Pd5Sb (palladium antimonide) [C2/m, no. 12] was studied in r²SCAN, where its interband ε2 (0.5 eV) equals 84, its interband ε2 (0.75 eV) equals 60, its interband ε2 (1 eV) equals 45, its interband ε2 (1.25 eV) equals 37, its interband ε2 (1.5 eV) equals 26 and its interband ε2 (2 eV) equals 17.

Within r2SCAN with HSE06 band edges, the v_O defect in monoclinic yttrium(III) oxide [C2/m, no. 12] (Wyckoff 4i, at 0.03 0 0.66 in direct coordinates) (remark: further charges may be stable) is found to have an emission width at 300 K (hole capture at charge +1) of 0.69 eV.

Within r²SCAN, Sr2LuNbO6 [P21/c] is found to have an elastic constant (C11) of 255 GPa, an elastic constant (C12) of 115 GPa, an elastic constant (C13) of 96.9 GPa, an elastic constant (C22) of 255 GPa, an elastic constant (C23) of 85.4 GPa and an elastic constant (C33) of 279 GPa.

Within HSE, a random solid solution of MgAlRhO4 [Fd-3m, no. 227] is found to have a calculated band gap of 3.65 eV.

Within r²SCAN, LiY4AgO8 (lithium yttrium silver oxide) [Cmmm, no. 65] is found to have an energy of formation of -2.98 eV per atom.

Within r²SCAN, the (10-12) surface of BaSb2O6 [P-31m] is found to have a surface energy of 0.88 J/m².

Within r2SCAN0, RbSr23Zr4O32 (rubidium strontium zirconium oxide) [Cmmm, no. 65] is found to have a volume of 17.3 Å³ per atom.

BaPtSeO6 [P312, no. 149] was studied in r²SCAN, where its electrons per atom (filled shells, Ba 5p) equals 5.9, its band centre from the valence band top (filled shells, Ba 5p) equals -10.91 eV, its electrons per atom (filled shells, Pt 5d) equals 7.6, its band centre from the valence band top (filled shells, Pt 5d) equals -3.51 eV, its electrons per atom (filled shells, Se 4p) equals 1.5 and its band centre from the valence band top (filled shells, Se 4p) equals -6.82 eV.

Within r2SCAN+U, MgNiO2 (magnesium nickel oxide) [I4_1/amd, no. 141] (absolute temperature 300 K) is found to have a median free path (heat carriers) of 410 nm, a median speed (heat carriers) of 4.7 km/s and a median lifetime (heat carriers) of 89 ps.

the Ti-Nb-Zn compound TiNbZn6 [P4/mmm, no. 123] was studied in PET-OMat-S (machine-learned potential), where its lowest optical phonon at the zone centre (negative if imaginary) equals 109.7 cm⁻¹.

ThB12H12 [Cc, no. 9] was studied in r²SCAN, where its distance to the next valence band of its spin equals 0.18 eV.

Within HSE, a random solid solution of Zn0.75Cd0.25TiO3 [R-3, no. 148] is found to have a calculated band gap of 4.77 eV.